[PBEsol] AlCr2InO8 (space group P-3m1, #164): conventional cell volume = 171.1 Å³, number of atoms in the cell = 12
[PET-OMAD-S+D3(BJ) (machine-learned potential)] Br4Sn (space group P-43m, #215): unit-cell volume (Z = 1) = 160.7 Å³
[PET-OMAD-S (machine-learned potential)] D019 GaTi3: unit cell volume (8 atoms) = 125.7 Å³
[LDA] Sn2Ge2STeSe2 (space group Pm): unit cell volume = 194.9 Å³, number of atoms in the cell = 8
[CHGNet 0.3.0 (machine-learned potential)] Fe (space group Fm-3m, #225): conventional cell volume (4 atoms) = 42.71 Å³
[r2SCAN+rVV10] AgInS4Zn2 (space group I-4, #82): cell volume = 345.3 Å³, number of formula units Z = 2
[r²SCAN] Bi3Nb4SbSi4 (space group I4mm, #107): unit cell volume = 461.8 Å³, number of atoms in the cell = 24
[MS0] Cr3V2 (space group I4/mmm, #139): cell volume V = 118.8 Å³, number of atoms in the cell = 10